According to HSE, Cs1 Hf4 N1 O7 in #8 has a calculated band gap of 5.02 eV. At the r2SCAN shifted to the HSE06 gap level, Ag1 Cs2 F6 Sc1 in #225 shows a long-wavelength refractive index of 1.57, an ion-clamped dielectric constant of 2.45, a RI at 589 nm of 1.58, an Abbe's number of 73, a photon energy hν at the 1 per micron onset of direct absorption of 6.36 eV and a calculated absorption onset relative to the band gap of 0.64 eV. According to BLYP+SOC, a neutral Ni vacancy (site 2 of 2) in MgNi2AsO6 in R3 (40-atom cell) has a density of states within about 0.4 eV of the Fermi energy of 0.198 states/eV per atom, a net magnetic moment of the simulation cell (spin only) of 7.955 μ_B, a maximum site-projected spin moment of 1.364 μ_B and a largest orbital moment magnitude on any atom of 0.094 μ_B. At the r²SCAN level, Al13 Au9 Y4 in #187 (remark: metallic, and in good metals electrons carry most of the heat) shows a B/G of 2.68, a longitudinal sound velocity v_L of 4.52 km/s, a transverse speed of sound of 2.25 km/s, an average sound velocity of 2.53 km/s, a T_Debye of 284 K and an amorphous limit of the lattice thermal conductivity of 0.71 W m⁻¹ K⁻¹. According to r²SCAN, Sc2VO4(AsO4) in I-4m2 has a static dielectric constant κ of 14.8. According to HSE06 with spin-orbit coupling, B6 Ca10 Ge16 O51 in #32 (single point on the r2SCAN geometry) has a calculated min. direct gap of 5.01 eV. At the r²SCAN level, O substituting for S (site 2 of 2) in Y4AlS3 in Cmmm (1 in 12) shows a unit cell dimension a of 8.254 Å, a lattice constant b of 11.41 Å, a lattice parameter c of 3.873 Å and a lattice volume change on a per-atom basis of 0.392 %. According to r2SCAN+rVV10, Al1 Cs1 H1 Sb1 in #160 has a dE_g/dP of -20.5 meV/GPa, a calculated hydrostatic deformation potential of the gap (dE_g/dlnV) of 0.59 eV, a calculated volume deformation potential of the minimum direct band gap of -4.76 eV and a bulk modulus under hydrostatic loading of 28.9 GPa. At the GGA-PBEsol level, In4AgAu3As8 in P-1 shows a volumetric mass density of 8.441 g cm⁻³, an average nearest-neighbor distance of 2.581 Å, a unit cell dimension a of 6.337 Å, a lattice constant b of 7.990 Å, a lattice parameter c of 8.361 Å and a mean separation ⟨d⟩ between gold and its 6 closest neighbors of 2.714 Å. According to RPBE, the (001) surface of Mn3Rh4PdAgIn3 in P21 (slab: large) has a DFT-RPBE adsorption energy E_ads of O of 0.77 eV, a RPBE-calculated adsorption energy E_ads for CO of -0.64 eV and a difference in adsorption energy (O minus CO) calculated with the RPBE functional of 1.41 eV. According to r2SCAN+D4, Au2 O6 Te1 in #14 has a rigidity modulus of 56 GPa and a Young's modulus of 145 GPa. According to r2SCAN+rVV10, Br2 I1 Rh1 in #12 has an electron m* (∥ c) of 1.4 m₀, a m_e* (⊥ bc) of 2.1 m₀ and an electron effective mass along b of 2.3 m₀. According to r2SCAN+U, MgCoP2O7 (magnesium cobalt pyrophosphate) in #14 has an absolute value of the nuclear quadrupole coupling constant of cobalt of 88.4 MHz and a highest nuclear quadrupole resonance frequency of cobalt of 18.3 MHz. According to r²SCAN, Cd1 Ga1 I1 O6 in #163 has a number of electrons in occupied 5p states per I atom of 1.4, a centre of gravity of the occupied I 5p states with respect to the top of the valence band of -5.90 eV, a number of electrons in occupied 2p states per O atom of 5.0 and a centre of gravity of the occupied O 2p states with respect to the top of the valence band of -2.31 eV. At the r2SCAN+SOC level, Ca6 F1 N1 Sn2 in #225 (remark: The undoped crystal's own electrons and holes change the coefficient by 10 μV/K or more up to 10¹⁸ per cm³ at 600 K and up to 10¹⁹ at 900 K, and the second set's often at heavier doping and lower temperature too. Those values hang on the gap, and on giving electrons and holes the same relaxation time. r2SCAN usually makes a gap too narrow. HSE06 gives these bands a gap of 0.51 eV) shows an intrinsic Seebeck coefficient at 300 K with DOS scattering of 63 μV K⁻¹, an intrinsic Seebeck coefficient at 600 K with DOS scattering of 34 μV K⁻¹ and an intrinsic Seebeck coefficient at 900 K with DOS scattering of 19 μV K⁻¹. At the r²SCAN level, La3 O10 Os2 in #12 shows a root-mean-square displacement of La along one axis at 0 K of 0.035 Å, a root-mean-square displacement of Os along one axis at 0 K of 0.026 Å and a root-mean-square displacement of O along one axis at 0 K of 0.056 Å.